Computed values

r2SCAN meta-GGA gives TbPtGe2 (space group Immm) an avg. Bader vol. (Tb) of 17.1 Å3, an avg. Bader vol. (Pt) of 22.9 Å3 and an avg. Bader vol. (Ge) of 18.6 Å3.
r2SCAN+rVV10 predicts that SiCl4 (space group P2_1/c) has an avg. Bader vol. (Si) of 4.3 Å3 and an avg. Bader vol. (Cl) of 33.0 Å3.